With r2SCAN, we obtain for Pt3NiCa2As4 [No. 115] a N_3d(E_F) of Ca in states/(eV·Ca atom) of 0.28, a N_3d(E_F) of Ni in states/(eV·Ni atom) of 1.12, a N_5d(E_F) of Pt in states/(eV·Pt atom) of 0.36, a N_4s(E_F) of As in states/(eV·As atom) of 0.058 and a N_4p(E_F) of As in states/(eV·As atom) of 0.43.
With r2SCAN, we obtain for Al20Mo2La [No. 227] a cell volume per atom of 16.8 Å^3/atom.
With r2SCAN, we obtain for Ag2Na [No. 227] a formation energy from the elements of -0.07 eV/atom.
Calculations on a neutral S vacancy (site 1 of 3) in Cd3Mg2S3Te2 [No. 8] (supercell size: 30 atoms, reference: pure elements) with PET-OMAD-S (machine-learned potential) yield an E_f of 4.20 eV.
Calculations on CuCoAs2O7 [P1] with r²SCAN+U yield a Pugh ratio (K/G) of 2.35, a P-wave velocity V_P of 5.92 km/s, a v_t of 3.09 km/s, a mean sound velocity v_m of 3.46 km/s, a Debye temperature of 449 K and a minimum lattice thermal conductivity of 1.3 W/mK.
With r2SCAN, we obtain for Sc2GaGe2 [P4/mbm] an electron occupation of the 3d subshell per scandium atom of 1.9, a barycentre of the filled part of the Sc 3d band referenced to the Fermi energy of -2.24 eV, an electron occupation of the 4s subshell per gallium atom of 1.2, a barycentre of the filled part of the Ga 4s band referenced to the Fermi energy of -6.65 eV, an electron occupation of the 4p subshell per gallium atom of 2.2 and a barycentre of the filled part of the Ga 4p band referenced to the Fermi energy of -3.95 eV.
Calculations on Te2SeO7 [Pmn21] with r²SCAN+rVV10 and r²SCAN yield a stiffness coefficient c11 of 62.0 GPa, a stiffness coefficient c12 of 36.1 GPa, a stiffness coefficient c13 of 20.7 GPa, a stiffness coefficient c22 of 53.7 GPa, a stiffness coefficient c23 of 19.9 GPa and a stiffness coefficient c33 of 50.2 GPa.
With HSE06, we obtain for PuAc3Rb3O8 [No. 166] a theoretical minimum direct energy gap of 3.24 eV.